* calcium rhodium ruthenium oxide Ca2RhRuO6 (P2_1/c): HSE06 theoretical lowest direct bandgap 1.21 eV
* indium iodide InI (Cmcm): HSE06, corrected for spin-orbit coupling theoretical lowest direct bandgap 1.77 eV
* cesium iron indium hydride CsFeInH6 (P312): r2SCAN theoretical lowest direct bandgap 1.76 eV
* Ba3Cr2PuO9 (P-3m1): r2SCAN+U theoretical lowest direct bandgap 0.92 eV
* zinc scandium indium telluride ZnScInTe3 (Cmcm): HSE06 theoretical lowest direct bandgap 1.34 eV, bandgap calculated with spin–orbit coupling (SOC) 1.00 eV, theoretical minimum direct band gap with spin-orbit coupling 1.24 eV
* La3O2F5 (Pnma): HSE06 theoretical lowest direct bandgap 7.02 eV, bandgap calculated with spin–orbit coupling (SOC) 6.98 eV
* cesium thallium ruthenium oxide CsTlRu2O8 (C2/m): HSE06 theoretical lowest direct bandgap 0.79 eV
* Cs2Pd(CO3)2 (C2/m): HSE06 theoretical lowest direct bandgap 2.75 eV, bandgap calculated with spin–orbit coupling (SOC) 2.75 eV
* Gd3Ga5O12 (Ia-3d): HSEsol theoretical lowest direct bandgap 5.23 eV [lab value: band gap = 5.7 eV (garnet, 298 K)]
* Mg2RhTiTaO8 (C2): HSE06 theoretical lowest direct bandgap 3.42 eV, crystal density 5.75 g/cc, formation energy ΔE_cp relative to the most competing phases 54 meV atom⁻¹
* Mn2Si2O7 (Cmcm): HSE06 theoretical lowest direct bandgap 3.21 eV
* spinel MnFe2O4: r2SCANh theoretical lowest direct bandgap 1.11 eV